First-principles data

Compound	Symmetry	System	Method	Result
CuPtNi4	Cmmm	-	r2SCAN with spin–orbit coupling	orbital moments (spins along c, Pt) 0.091 μB; orbital moments (spins along a, Pt) 0.082 μB
BiSr4I5	C2/m	point defect H(i)	HSE	transition level above valence band (+1/-1) 0.66 eV; transition level below conduction band (+1/-1) 1.32 eV
FePdOTe	Pmmn	++−− spin pattern	HSE	largest spin moment on one atom 3.723 μB
2H-AlAuO2	-	-	r²SCAN	hole mass (in the ab plane) 0.72 m_e; hole mass (along c) 3.4 m_e